Simulation summary

CaAl2ThO6 (Pmn21) (gap: HSE06, wavelength: 193, thickness: 500) was studied in r²SCAN with independent particles and HSE06's gap, at 193 nm, where its index of refraction at λ = 193 nm (if hν is below the direct bandgap) equals 2.35 and its refractive-index anisotropy Δn at 193 nm (when below the direct energy gap) equals 0.009.